yttrium bismuth oxide Y6BiO12 in R-3, biaxial ε∥ = -1.5%, (11-20) plane by HSE06 hybrid DFT → density of states within about 0.4 eV of the Fermi level 0.338 states/eV per atom, energy relative to the unstrained cell 2.540 meV/atom, mean in-plane stress, positive in tension -3.250 GPa
MgAsS3 in C2/m, p-type transport by r2SCAN with spin–orbit coupling → Seebeck coefficient at 600 K (doping 1e+18 per cm³) 787 μV/K, Seebeck coefficient at 600 K (doping 1e+19 per cm³) 589 μV/K, Seebeck coefficient at 600 K (doping 1e+20 per cm³) 391 μV/K, Seebeck coefficient at 600 K (doping 1e+21 per cm³) 196 μV/K
Pt2Si in I4/mmm, +5.4% shear strain between [110] and [001] by HSE06 hybrid DFT → lowest optical phonon at the zone centre (negative if imaginary) 139.8 cm⁻¹
barium bismuth plutonium oxide BaBiPuO6 in P-31c by r2SCAN+U → quadrupole coupling size (Bi) 7.68 MHz, highest NQR line (Bi) 1.28 MHz, field gradient Vzz (O) 4.59 ×10²¹ V/m², field gradient's asymmetry (O) 0.66, quadrupole coupling size (O) 2.84 MHz, highest NQR line (O) 0.796 MHz
cesium magnesium plutonium bromide Cs3Mg2PuBr9 in P-3m1 by r2SCAN+U → formation energy -1.90 eV per atom
CsBi in P21/c by r2SCAN+rVV10 → formation energy -0.54 eV per atom
NaY(CO3)2 in C2/c by r2SCAN shifted to the HSE06 gap → refractive index at long wavelengths 1.62, electronic permittivity 2.64, refractive index at 589 nm 1.64, birefringence at long wavelengths 0.184, birefringence at 589 nm 0.193, Abbe number 60
francium lithium chromium chloride Fr2LiCrCl6 in P-3m1 by r2SCAN+U+rVV10 → field gradient Vzz (Fr) 9.42 ×10²¹ V/m², field gradient's asymmetry (Fr) 0.00, field gradient Vzz (Li) 0.037 ×10²¹ V/m², field gradient's asymmetry (Li) 0.00, quadrupole coupling size (Li) 0.036 MHz, highest NQR line (Li) 0.018 MHz
C14H23NO2 in P-1 by r2SCAN+rVV10 → energy above hull 92 meV/atom, cohesive energy 4.54 eV/atom, density 1.37 g/cm³
CuSeF in C2/m by r2SCAN+rVV10 → mean Bader basin volume (Cu) 11.6 Å³, mean Bader basin volume (Se) 23.2 Å³, mean Bader basin volume (F) 12.6 Å³
cobalt vanadium silicide Co2VSi2 in I4/mmm, keeping the Co2ZrSi2 lattice by DFT (PBEsol) → bulk modulus 108 GPa
indium aluminum sulfide InAl4S7 in Pmn21 by r2SCAN meta-GGA → elastic constant (C44) 13.5 GPa, elastic constant (C55) 19.3 GPa, elastic constant (C66) 13.2 GPa
SrPd4O8 in R-3m by r2SCAN meta-GGA → energy above hull 70 meV/atom, cohesive energy 4.02 eV/atom, density 5.37 g/cm³
yttrium orthoscandate in Ibca by G₀W₀@r2SCAN (with r2SCAN's spin-orbit coupling added) → computed least direct gap by G0W0 with spin-orbit coupling 6.26 eV, computed excess of the least direct gap over the band gap by G0W0 with spin-orbit coupling 0.03 eV
Si0.28125Ge0.71875/Si0.15625Ge0.84375, (001) orientation, at the in-plane lattice constant of Si0.25Ge0.75 by HSE06 with spin–orbit coupling → electron barrier from the first layer into the second 0.100 eV, hole barrier from the first layer into the second -0.118 eV, computed first layer's gap 0.917 eV, computed second layer's gap 0.899 eV
Mo-Mn compound Mo5Mn in Cmmm by r2SCAN meta-GGA → reflectance (450 nm) 56 %, reflectance (550 nm) 61 %, reflectance (633 nm) 64 %, reflectance (650 nm) 65 %